- Rb4Sr3Bi(CO3)4SF3 [Pmm2]: HSE06 with spin-orbit coupling CBM spin splitting (HSE06) 576 meV, HSE06 k-linear spin-splitting coefficient at the CBM 7.19 eV Å, HSE06 Rashba fraction of the CBM spin texture 99 %, fraction of the CBM spin texture along a single axis (HSE06) 62 %, HSE06 overall share of conduction-band-edge spins along a single axis 62 %, valence-band-edge valley splitting calculated with HSE06 0.000 meV